Simulation summary

Crystal	Symmetry	Theory	Result	experimental value
Ba3Rh4Zn2	C2/m	r2SCAN meta-GGA	G-modulus 19.7 GPa; elastic modulus (E) 53.2 GPa; Poisson ratio 0.35; density 7.37 g/cm^3; bulk modulus B 57.4 GPa; universal anisotropy index (5G_V/G_R + K_V/K_R − 6) 1.3	-
BaLaIn2	P4/mmm	r2SCAN meta-GGA	G-modulus 17.7 GPa; elastic modulus (E) 45.4 GPa; Poisson ratio 0.29; density 6.04 g/cm^3; bulk modulus B 35.3 GPa; universal anisotropy index (5G_V/G_R + K_V/K_R − 6) 2.1	-
La2Se3	Pnma	r2SCAN+rVV10	G-modulus 33.1 GPa; elastic modulus (E) 85.1 GPa; Poisson ratio 0.28; density 6.10 g/cm^3; bulk modulus B 64.8 GPa; universal anisotropy index (5G_V/G_R + K_V/K_R − 6) 0.24	La2Se3 (I-43d): density 6.32 g/cm³
LaRuIrP2	I-4m2	r2SCAN meta-GGA	G-modulus 47.0 GPa; elastic modulus (E) 126 GPa; Poisson ratio 0.34; density 9.10 g/cm^3; bulk modulus B 126 GPa; universal anisotropy index (5G_V/G_R + K_V/K_R − 6) 6.6	-
Cu2S3Sr2	C2/m	r2SCAN meta-GGA	G-modulus 24.0 GPa; elastic modulus (E) 59.9 GPa; Poisson ratio 0.25; density 4.21 g/cm^3; bulk modulus B 30.6 GPa; universal anisotropy index (5G_V/G_R + K_V/K_R − 6) 3.0	-
Gd3P4Pd7	C2/m	r2SCAN meta-GGA	G-modulus 54.1 GPa; elastic modulus (E) 144 GPa; Poisson ratio 0.33; density 9.43 g/cm^3; bulk modulus B 139 GPa; universal anisotropy index (5G_V/G_R + K_V/K_R − 6) 0.18	-
Pr4Pt3Te	P63/mmc	r2SCAN+rVV10	G-modulus 32 GPa; elastic modulus (E) 85 GPa	-
AlNY3	Pm-3m	r2SCAN meta-GGA	G-modulus 71.9 GPa; elastic modulus (E) 172 GPa; Poisson ratio 0.19; density 4.71 g/cm^3; bulk modulus B 93.3 GPa; universal anisotropy index (5G_V/G_R + K_V/K_R − 6) 0.00	-
Ta4Zr3	I4/mmm	r2SCAN meta-GGA	G-modulus 51.4 GPa; elastic modulus (E) 136 GPa; Poisson ratio 0.33; density 11.7 g/cm^3; bulk modulus B 131 GPa; universal anisotropy index (5G_V/G_R + K_V/K_R − 6) 0.08	-
NdCoSi	P4/nmm	DFT (PBEsol)	G-modulus 40 GPa; elastic modulus (E) 102 GPa	-
YTe2	P4/nmm	r2SCAN+rVV10	G-modulus 28 GPa; elastic modulus (E) 73 GPa	-
GePdSc	P-62m	r2SCAN meta-GGA	G-modulus 59.9 GPa; elastic modulus (E) 156 GPa; Poisson ratio 0.30; density 7.25 g/cm^3; bulk modulus B 132 GPa; universal anisotropy index (5G_V/G_R + K_V/K_R − 6) 0.21	-
C4Sc5Ti	C2/m	r2SCAN meta-GGA	G-modulus 83.2 GPa; elastic modulus (E) 202 GPa; Poisson ratio 0.21; density 3.57 g/cm^3; bulk modulus B 116 GPa; universal anisotropy index (5G_V/G_R + K_V/K_R − 6) 0.17	-
enargite-type Cu3PS4	-	r2SCAN meta-GGA	G-modulus 39 GPa; elastic modulus (E) 102 GPa	-
InNZr2	R-3m	r2SCAN meta-GGA	G-modulus 77.3 GPa; elastic modulus (E) 196 GPa; Poisson ratio 0.27; density 7.39 g/cm^3; bulk modulus B 139 GPa; universal anisotropy index (5G_V/G_R + K_V/K_R − 6) 0.62	InNZr2 (hexagonal, P63/mmc): density 7.53 g/cm³ (X-ray density)
Al3CuSc2	R-3m	r2SCAN meta-GGA	G-modulus 72 GPa; elastic modulus (E) 175 GPa	-
Bi3ScSe6	P2_1/m	r2SCAN+rVV10	G-modulus 10.7 GPa; elastic modulus (E) 29.5 GPa; Poisson ratio 0.38; density 6.95 g/cm^3; bulk modulus B 39.1 GPa; universal anisotropy index (5G_V/G_R + K_V/K_R − 6) 4.1	-
La2MgFeO6	C2/m	r2SCAN+U	G-modulus 73.3 GPa; elastic modulus (E) 189 GPa; Poisson ratio 0.29; density 6.30 g/cm^3; bulk modulus B 149 GPa; universal anisotropy index (5G_V/G_R + K_V/K_R − 6) 0.42	-
Mg6Ir	Cmcm	r2SCAN meta-GGA	G-modulus 29.0 GPa; elastic modulus (E) 74.4 GPa; Poisson ratio 0.28; density 3.97 g/cm^3; bulk modulus B 57.0 GPa; universal anisotropy index (5G_V/G_R + K_V/K_R − 6) 0.18	-
Ru2Sc3Zn	P4/mmm	r2SCAN meta-GGA	G-modulus 52.2 GPa; elastic modulus (E) 136 GPa; Poisson ratio 0.30; density 6.52 g/cm^3; bulk modulus B 115 GPa; universal anisotropy index (5G_V/G_R + K_V/K_R − 6) 0.11	-
Ge4Hf4ScTa	P4/m	r2SCAN meta-GGA	G-modulus 89.5 GPa; elastic modulus (E) 222 GPa; Poisson ratio 0.24; density 11.1 g/cm^3; bulk modulus B 142 GPa; universal anisotropy index (5G_V/G_R + K_V/K_R − 6) 0.19	-
CuNiScZn	F-43m	r2SCAN meta-GGA	G-modulus 43.0 GPa; elastic modulus (E) 116 GPa; Poisson ratio 0.34; density 6.95 g/cm^3; bulk modulus B 124 GPa; universal anisotropy index (5G_V/G_R + K_V/K_R − 6) 1.1	-
GaGeO3	P-31m	DFT (PBEsol)	G-modulus 58 GPa; elastic modulus (E) 150 GPa	-
Al2As4HgSi	I-42m	r2SCAN+rVV10	G-modulus 40 GPa; elastic modulus (E) 102 GPa	-